{"formula": "HfTi2N3", "sg": "Immm, orthorhombic", "xc": "GGA-PBEsol", "density of states within about 0.2 eV of the Fermi energy [states/eV per atom]": 0.400, "G_VRH [GPa]": 180.4, "E_VRH [GPa]": 446.7, "Drude plasma energy ħω_p averaged over directions [eV]": 7.113, "ρ × λ (directional average) [10⁻¹⁶ Ω m²]": 7.183, "Voigt-Reuss-Hill Poisson ratio ν_VRH": 0.238}
{"formula": "IrFe6Hf", "sg": "P4/mmm, tetragonal", "xc": "r²SCAN", "density of states within about 0.2 eV of the Fermi energy [states/eV per atom]": 0.507, "degree of spin polarisation around EF [%]": -24.04, "maximum atom-resolved spin moment [μ_B]": 2.809}
{"formula": "Ga4Pd3PtSr2", "sg": "P-4m2, tetragonal", "xc": "GGA-PBEsol", "density of states within about 0.2 eV of the Fermi energy [states/eV per atom]": 0.593}
{"formula": "ruthenium dioxide (RuO2)", "sg": "P42/mnm, tetragonal", "case": "[100], [001] shear strain component = +3.38%", "xc": "r²SCAN", "density of states within about 0.2 eV of the Fermi energy [states/eV per atom]": 0.507, "Drude plasma energy ħω_p averaged over directions [eV]": 3.420, "ρ × λ (directional average) [10⁻¹⁶ Ω m²]": 13.80, "E_strain [meV atom⁻¹]": 4.534, "shear stress τ [GPa]": 4.138, "experiment": "unstrained RuO2 (P42/mnm): plasma energy = 5.22 eV (Drude term of Drude-Lorentz fit, bulk)"}